DFT results

Within r2SCAN, AlP3Si (space group Pnma, #62) is found to have a unit cell volume (Z = 4) of 355.8 Å³. Within r2SCAN, Au5Sb2Sr (space group Immm, #71) is found to have a unit cell volume of 369.6 Å³, a number of formula units Z of 2 and a volume per atom of 23.10 Å³. CrHf2N2W (space group P4mm, #99) was studied in PBEsol, where its unit cell volume equals 73.68 Å³ and its number of formula units Z equals 1. AlAsBi4In4 (space group R3m, #160) was studied in PBEsol, where its unit cell volume (hexagonal axes, 30 atoms) equals 1041 Å³. Within HSE06, AlBa2PSi (space group P2_1/m, #11) is found to have a unit cell volume (Z = 2) of 324.9 Å³ and a volume per atom of 32.49 Å³. Within BLYP, PdSnSb (space group F-43m) is found to have a unit cell volume of 307.6 Å³ and a number of atoms in the cell of 12. Within r2SCAN, Ni2V3 (space group I4/mmm, #139) is found to have a unit cell volume of 119.6 Å³ and a number of atoms in the cell of 10. Within HSE06, GeLi2RaSe4 (space group I-42m, #121) is found to have a unit cell volume (Z = 2) of 427.9 Å³. BiTi3 (space group P6_3/mmc, #194) was studied in r2SCAN, where its unit cell volume equals 148.1 Å³ and its number of atoms in the cell equals 8. Within MACE-MPA-0 (machine-learned potential), Ca2O4Pd (space group Fd-3m, #227) is found to have a unit cell volume (Z = 8) of 832.7 Å³ and a volume per atom of 14.87 Å³. Within r2SCAN+rVV10, NbSe4Zr (space group P2/m, #10) is found to have a unit cell volume of 141.7 Å³ and a number of formula units Z of 1. Within r2SCAN, Co4DyIn (space group F-43m, #216) is found to have a unit cell volume of 352.3 Å³ and a number of formula units Z of 4. B2NiPt2 (space group R-3m, #166) was studied in PBE, where its unit cell volume (hexagonal axes, Z = 3) equals 174.3 Å³. SrV2O5 (space group Pmmn) was studied in r2SCAN, where its unit cell volume equals 212.6 Å³, its number of atoms in the cell equals 16 and its volume per atom equals 13.29 Å³. ilmenite nickel titanate (space group R-3, #148) was studied in rigid-ion Morse (force field), where its unit cell volume (hexagonal axes) equals 311.8 Å³ and its number of atoms in the cell equals 30. MnRb2Se2 (space group Ibam, #72) was studied in PET-OMat-S (machine-learned potential), where its unit cell volume equals 684.8 Å³ and its number of atoms in the cell equals 20.